Calculated properties

C7H4F2O2 in #14; r2SCAN+rVV10; electron DOS effective mass 4.0 m_e; CB effective density of states at 300 K 2e+20 per cm³; energy difference between the first and second conduction bands 0.00 eV; effective mass of a hole (m*_h) 4.9 m_e; density of states effective mass of holes 9.3 m_e; N_V (300 K) 7.1e+20 per cm³
monoclinic Dy2O3 in C2/m; r²SCAN; electron DOS effective mass 1.1 m_e; CB effective density of states at 300 K 2.9e+19 per cm³; energy difference between the first and second conduction bands 0.72 eV
SrGa2GeO6 in C2/c; r²SCAN; electron DOS effective mass 0.38 m_e; CB effective density of states at 300 K 5.8e+18 per cm³; energy difference between the first and second conduction bands 2.28 eV; effective mass of a hole (m*_h) 3.7 m_e; density of states effective mass of holes 3.6 m_e; N_V (300 K) 1.7e+20 per cm³
Y2In3NpTe6 in #12; r2SCAN+rVV10; electron DOS effective mass 2.1 m_e; CB effective density of states at 300 K 7.6e+19 per cm³; energy distance to the next-lowest conduction band with the same spin orientation 0.03 eV; effective mass of a hole (m*_h) 0.23 m_e; density of states effective mass of holes 0.23 m_e; N_V (300 K) 2.8e+18 per cm³
Zr3Sn2Se8 in C2/m; r2SCAN+rVV10; electron DOS effective mass 0.69 m_e; CB effective density of states at 300 K 1.4e+19 per cm³; energy difference between the first and second conduction bands 0.33 eV; effective mass of a hole (m*_h) 0.46 m_e; density of states effective mass of holes 0.74 m_e; N_V (300 K) 1.6e+19 per cm³
CsAuPo in #51; r2SCAN+rVV10; electron DOS effective mass 0.62 m_e; CB effective density of states at 300 K 1.2e+19 per cm³; energy difference between the first and second conduction bands 0.48 eV; effective mass of a hole (m*_h) 0.54 m_e; density of states effective mass of holes 0.75 m_e; N_V (300 K) 1.6e+19 per cm³
Pr3Sb5O12 in #217; r²SCAN; electron DOS effective mass 14 m_e; CB effective density of states at 300 K 1.3e+21 per cm³; energy difference between the first and second conduction bands 0.00 eV; effective mass of a hole (m*_h) 6.0 m_e; density of states effective mass of holes 11 m_e; N_V (300 K) 9.3e+20 per cm³
CsNaSiF6 in #149; r²SCAN; electron DOS effective mass 0.62 m_e; CB effective density of states at 300 K 1.2e+19 per cm³; energy difference between the first and second conduction bands 2.32 eV; effective mass of a hole (m*_h) 47 m_e; density of states effective mass of holes 31 m_e; N_V (300 K) 4.4e+21 per cm³
SrTeO4 in P2/c; r²SCAN; electron DOS effective mass 0.56 m_e; CB effective density of states at 300 K 1e+19 per cm³; energy difference between the first and second conduction bands 1.91 eV; effective mass of a hole (m*_h) 3.0 m_e; density of states effective mass of holes 3.7 m_e; N_V (300 K) 1.8e+20 per cm³
CsYBeSe3 in Cmcm; r2SCAN+rVV10; electron DOS effective mass 0.77 m_e; CB effective density of states at 300 K 1.7e+19 per cm³; energy difference between the first and second conduction bands 0.29 eV; effective mass of a hole (m*_h) 0.69 m_e; density of states effective mass of holes 1.3 m_e; N_V (300 K) 3.8e+19 per cm³
ordered Mg0.75Zn0.25Se in #215; r2SCAN+rVV10; electron DOS effective mass 0.20 m_e; CB effective density of states at 300 K 2.2e+18 per cm³; energy difference between the first and second conduction bands 0.81 eV; effective mass of a hole (m*_h) 1.1 m_e; density of states effective mass of holes 3.8 m_e; N_V (300 K) 1.8e+20 per cm³
La3VO5(OH)3 in P21/m; r2SCAN+U; electron DOS effective mass 3.6 m_e; CB effective density of states at 300 K 1.7e+20 per cm³; energy distance to the next-lowest conduction band with the same spin orientation 0.00 eV; energy of the opposite-spin conduction band minimum above the CBM 0.62 eV; effective mass of a hole (m*_h) 31 m_e; density of states effective mass of holes 17 m_e
CsRbAuF6 in Cm; r²SCAN; electron DOS effective mass 12 m_e; CB effective density of states at 300 K 1e+21 per cm³; energy distance to the next-lowest conduction band with the same spin orientation 0.04 eV; density of states effective mass of holes 24 m_e; N_V (300 K) 3e+21 per cm³; energy separation to the next valence band of the same spin 1.28 eV
NaSrLaH6 in #143; r²SCAN; electron DOS effective mass 1.8 m_e; CB effective density of states at 300 K 6.1e+19 per cm³; energy difference between the first and second conduction bands 0.52 eV; effective mass of a hole (m*_h) 2.5 m_e; density of states effective mass of holes 6.1 m_e; N_V (300 K) 3.8e+20 per cm³
Na2Al2O(BO3)2 in #9; r²SCAN; electron DOS effective mass 0.52 m_e; CB effective density of states at 300 K 9.5e+18 per cm³; energy difference between the first and second conduction bands 0.59 eV; effective mass of a hole (m*_h) 11 m_e; density of states effective mass of holes 13 m_e; N_V (300 K) 1.1e+21 per cm³
Cs2NaBiCl6 in #148; r2SCAN+rVV10; electron DOS effective mass 1.5 m_e; CB effective density of states at 300 K 4.6e+19 per cm³; energy difference between the first and second conduction bands 0.59 eV; effective mass of a hole (m*_h) 3.0 m_e; density of states effective mass of holes 9.1 m_e; N_V (300 K) 6.9e+20 per cm³